r2SCAN-L predicts that cubic ScNiCuZn in F-43m has a unit-cell volume of 225.5 Å³ and a number of atoms in the cell of 16. DFT-r2SCAN predicts that tetragonal La2MgAl2O7 in P-421m has a unit cell volume of 333.1 Å³ and a number of formula units Z of 2. DFT-r2SCAN predicts that monoclinic Fe3PtAs8 in P2/m has a volume of the unit cell (12 atoms) of 197.4 Å³. PET-OMat-S (machine-learned potential) predicts that Heusler VCo2Ga has a conventional cell volume (Z = 4) of 191.4 Å³. DFT-r2SCAN predicts that V2Fe in I4/mmm has a unit cell volume of 76.92 Å³ and a number of atoms in the cell of 6. HSE12s predicts that tetragonal LaFeSi3 in I4mm has a cell volume V (10 atoms) of 165.6 Å³ and a volume per atom of 16.56 Å³. DFT-PBE gives zinc blende tungsten mononitride a unit cell volume of 102.3 Å³ and a number of atoms in the cell of 8. DFT-r2SCAN predicts that cubic Mn3N4 in Fd-3m has a cell volume of 549.9 Å³ and a number of formula units Z of 8. HSE06+D3(BJ) gives 3R-molybdenum(IV) sulfide in R3m a unit cell volume (hexagonal axes) of 148.5 Å³ and a number of formula units Z of 3. r2SCAN+rVV10 predicts that GaVC2 in P63mc has a unit cell volume of 95.09 Å³, a number of atoms in the cell of 8 and a volume per atom of 11.89 Å³. PW91 predicts that InB2AlN4 in P3m1 has a unit cell volume of 76.38 Å³ and a number of formula units Z of 1. DFT-PBEsol gives orthorhombic AuCu4 in Immm a conventional cell volume of 125.5 Å³ and a number of formula units Z of 2. WC predicts that cubic Ni3AuO in Pm-3m has a volume of the unit cell (5 atoms) of 55.73 Å³. r2SCAN+rVV10 gives orthorhombic CsRbCdSnTe4 in I222 a unit cell volume (16 atoms) of 598.7 Å³. r2SCAN+D4 predicts that monoclinic C34H24Se2 in C2/c has a cell volume (Z = 4) of 2380 Å³. PET-OMat-S (machine-learned potential) gives tetragonal MoTi3Nb2N6 in P4/mmm a unit cell volume of 122.9 Å³ and a number of atoms in the cell of 12. optB88-vdW gives rhombohedral Ge3Si2 in R-3m a unit cell volume (hexagonal axes) of 677.7 Å³ and a number of formula units Z of 6. DFT-HSE06 gives orthorhombic Sr2CdO3 in Immm a conventional cell volume of 188.9 Å³ and a number of formula units Z of 2. DFT-PBE predicts that CuAg3SO in R3m has a unit cell volume (hexagonal axes) of 370.5 Å³ and a number of atoms in the cell of 18. DFT-HSE06 gives tetragonal Mg2Zr2Cd in I4/mmm a unit-cell volume (Z = 2) of 219.1 Å³. r2SCAN+rVV10 gives rhombohedral SrLaAsTe in R3m a cell volume (hexagonal axes, 12 atoms) of 396.8 Å³. r2SCANh gives Ba2Sr6YbS9 in P-31m a unit cell volume of 508.0 Å³ and a number of atoms in the cell of 18. GFN1-xTB (tight binding) gives rhombohedral Pb2SeTe in R-3m a unit-cell volume (hexagonal axes, 24 atoms) of 671.2 Å³ and a volume per atom of 27.97 Å³. r2SCAN+rVV10 predicts that LaPdSb2 in P4/nmm has a unit cell volume of 204.9 Å³ and a number of formula units Z of 2.